crystal & space group & functional & remark & result \\
\hline
NbW3CoNi3Ge4 & #6 & SevenNet-0 (machine-learned potential) & - & cell volume 166.9 Å³; number of formula units Z 1 \\
K2MoCl4Br2 & C2/m & PBEsol & - & unit cell volume 492.3 Å³; number of atoms in the cell 18 \\
Mn3Cr3Nb2O16 & #1 & r2SCAN+U & - & unit cell volume 266.9 Å³; number of formula units Z 1 \\
YF5 & #65 & PBE & - & cell volume (Z = 2) 175.0 Å³; volume per atom 14.58 Å³ \\
MnBi2 & #58 & PBEsol & not the ground state & unit-cell volume 148.9 Å³; number of formula units Z 2 \\
MnP-type WP & Pnma & SevenNet-l3i5 (machine-learned potential) & - & cell volume V (8 atoms) 117.8 Å³ \\
Ir2In2B & #12 & PBEsol & - & volume of the conventional unit cell 156.8 Å³; number of atoms in the cell 10; volume per atom 15.68 Å³ \\
CsAgTe & #12 & r2SCAN+rVV10 & - & unit cell volume 451.9 Å³; number of formula units Z 4 \\
sodium niobate & #221 & r2SCAN & - & unit-cell volume 61.55 Å³; number of atoms in the cell 5; volume per atom 12.31 Å³ \\
ScHf3Pt2 & Pmc21 & r2SCAN & - & volume of the conventional unit cell (12 atoms) 242.8 Å³ \\
CsSr2AsI2 & #187 & rSCAN & - & unit cell volume 247.8 Å³; number of formula units Z 1 \\
PdZnAs & #189 & r2SCAN & - & unit cell volume (Z = 3) 146.1 Å³ \\
InNiF3 & #221 & PBEsol+U & - & unit cell volume (5 atoms) 67.41 Å³ \\
ZrVB4 & #71 & PET-OMat-S (machine-learned potential) & - & unit-cell volume (Z = 2) 110.0 Å³; volume per atom 9.170 Å³ \\
K2CuCoH6 & #164 & PBEsol & - & unit cell volume 123.9 Å³; number of atoms in the cell 10; volume per atom 12.39 Å³ \\
Ga10Ge2O19 & #1 & r2SCAN & - & conventional cell volume 389.4 Å³; number of formula units Z 1 \\
C3H6N2S & #14 & LDA & - & unit-cell volume (Z = 8) 813.0 Å³ \\
Cd2HgSTe2 & #44 & r2SCAN & - & cell volume (12 atoms) 383.1 Å³ \\
Ca8As2S5 & #139 & r2SCAN & - & unit cell volume (30 atoms) 782.7 Å³ \\
rubidium tetrafluoroaluminate & #127 & r2SCAN+rVV10 & - & conventional cell volume (Z = 2) 160.9 Å³; volume per atom 13.41 Å³ \\
Ca2Ir3Si & R-3m & PBEsol & - & volume of the unit cell (hexagonal axes) 304.5 Å³; number of atoms in the cell 18 \\
Ba2B6O9(OH)4 & #4 & RPBE & - & volume of the unit cell 545.0 Å³; number of atoms in the cell 50 \\
cobalt diphosphide & #14 & LAK & - & unit-cell volume 160.4 Å³; number of formula units Z 4 \\
InHF2 & P63/mmc & SevenNet-0 (machine-learned potential) & - & conventional cell volume (8 atoms) 158.2 Å³ \\